Simulation summary

Task: estimate the Stillinger-Weber (force field) result for hexagonal zinc selenide.
Answer: unit cell volume 91.09 Å³ and number of atoms in the cell 4

Q: What does DFT-PBE give for Cu4Sn4AsP3 (P-43m)?
A: The volume of the conventional unit cell is 256.3 Å³ and the number of formula units Z is 1.

Q: What does DFT-PBE give for tetragonal BaC2 (I4/mmm)?
A: The conventional cell volume (6 atoms) is 139.6 Å³ and the volume per atom is 23.27 Å³.

Task: estimate the PBEsol+D3 result for In3GaP4 (P-43m).
Answer: cell volume V (8 atoms) 189.1 Å³